Calculated properties

Crystal  Symmetry  experiment  Method  Remark  Result
Cd$_{4}$Zn$_{3}$S$_{6}$Se  R3m  -  PET-OMat-S+D3(BJ) (machine-learned potential)  -  compression modulus 62 GPa
tetragonal MoO$_{2}$ (001)/orthorhombic GeS (001)  -  -  r2SCAN+rVV10 with HSE06 band edges  this method failed a lab check: a barrier's change between two metals on one substrate  n-SBH 1.36 eV; p-SBH 0.32 eV
Mg$_{2}$Rh$_{2}$Ge  Immm  -  DFT-r2SCAN  metallic, and in good metals electrons carry most of the heat  Pugh ratio (K/G) 2.49; longitudinal sound velocity 5.05 km/s; v$_{t}$ 2.58 km/s; average acoustic velocity 2.90 km/s; Debye characteristic temperature 336 K; amorphous limit of the lattice thermal conductivity 0.87 W/(m·K)
Mg$_{3}$ZnO$_{4}$  Pm-3m  -  PET-MAD-S 1.6 (machine-learned potential)  -  average lattice thermal conductivity at room temperature 19.61 W/(m·K); mean κ$_{lat}$ of the monoisotopic crystal at room temperature 20.46 W/(m·K)
Ca$_{2}$PdSb$_{2}$  C2/m  -  r2SCAN+rVV10  -  bare Drude plasma energy 2.98 eV; smallest principal value of unscreened ħω_p 2.01 eV; position of the lowest plasmon resonance 13.13 eV; solar energy absorption of an opaque layer 56 %; fraction of daylight transmitted by a 10-nm-thick film 38 %; hyperbolic bandwidth 0.00 eV
La4Ru4SiGe3  I4mm  -  DFT-PBEsol  -  DOS near E$_{F}$ (about ±0.4 eV) 0.706 states/eV per atom; Voigt–Reuss–Hill shear modulus 38.92 GPa; modulus of elasticity (Hill average) 100.4 GPa; Γ-point frequency of the computational cell's topmost phonon branch 346.9 cm^-1; formation energy referenced to the P4/nmm phases of LaRuGe and LaRuSi 0.191 meV/atom; Poisson's ratio (Voigt–Reuss–Hill average) 0.289
Ba$_{2}$CaV$_{2}$O$_{8}$  R-3m  -  DFT-r2SCAN  -  ab-plane effective electron mass 2.6 m0; electron effective mass along [001] 2.1 m0
U$_{2}$PtCu$_{3}$Si$_{4}$  P-4m2  -  DFT-r2SCAN  -  g(E$_{F}$) 0.39 per eV per atom
LaYCuZn  P4mm  -  DFT-r2SCAN  -  plasma frequency 3.99 eV; root-mean-square Fermi velocity 4.52 ×10⁵ m/s; ρ$_{0}$ × λ 15.0 ×10⁻¹⁶ Ω m²; plasma frequency along the direction where it is lowest 3.62 eV; ħω_p (max) 4.16 eV; resistivity–mean free path product along the best axis 13.7 ×10⁻¹⁶ Ω m²
Cd$_{3}$ZnSe$_{3}$Te  Pm  -  HISS  -  volume 28.5 Å³ per atom
interface between Co (0001) and SnO2-terminated cubic perovskite-structured BaSnO$_{3}$ (001)  -  -  r2SCAN+rVV10  this method failed a lab check: a work of adhesion's change between two substrates  work of separation (WoS) 1.88 J/m2; adhesion work (no more than twice the surface energy of the metal) 1.88 J/m2; equilibrium contact angle 105 deg
ZnNiFe$_{4}$O$_{8}$  R3m  Zn0.5Ni0.5Fe2O4 (alloy, spinel, Fd-3m): density 5.35 g/cm³ (ceramic, 298 K, X-ray density, X-ray diffraction)  r2SCAN+U  -  volumetric mass density 5.23 g/cm^3